When La₆MgCu₂ in #71 is calculated with r2SCAN, the density of states at the Fermi level is 1.07 per eV per atom.
We ran r2SCAN on Fe₂Rh₃Al in #65 and found that its density of states at the Fermi level is 0.57 per eV per atom.
We ran r2SCAN on CoNi₁₂Ge₃ in #123 and found that its density of states at the Fermi level is 0.61 per eV per atom.
We ran r2SCAN on Sc₂CrAuC in #123 and found that its density of states at the Fermi level is 0.38 per eV per atom.
We ran r2SCAN on Sr₈RhAgAu₂ in #10 and found that its density of states at the Fermi level is 0.59 per eV per atom.
When Nb₂N in #58 is calculated with r2SCAN, the density of states at the Fermi level is 0.45 per eV per atom.
When V₆C₂N in #162 is calculated with r2SCAN, the density of states at the Fermi level is 0.46 per eV per atom.
We ran r2SCAN+U on NiMn₄O₈ in #12 and found that its density of states at the Fermi level is 0.31 per eV per atom.
We ran r2SCAN+rVV10 on RuBrCl2 in Ama2 and found that its density of states at the Fermi level is 0.58 per eV per atom.
We ran r2SCAN+rVV10 on SrCa₃Pd in #31 and found that its density of states at the Fermi level is 0.64 per eV per atom.
When Y₄Pd₁₅Sn in #123 is calculated with r2SCAN, the density of states at the Fermi level is 0.26 per eV per atom.
When ScMg₂Rh₂ in #65 is calculated with r2SCAN, the density of states at the Fermi level is 0.31 per eV per atom.
We ran r2SCAN+rVV10 on La5SiBi2 in Pnma and found that its density of states at the Fermi level is 0.64 per eV per atom.
We ran r2SCAN on Mg₂NiRhGe₂ in #72 and found that its density of states at the Fermi level is 0.54 per eV per atom.
We ran r2SCAN on BaLa5Zn6 in Cmmm and found that its density of states at the Fermi level is 0.88 per eV per atom.
When Ba₃Pd₄Al₇ in #12 is calculated with r2SCAN, the density of states at the Fermi level is 0.49 per eV per atom.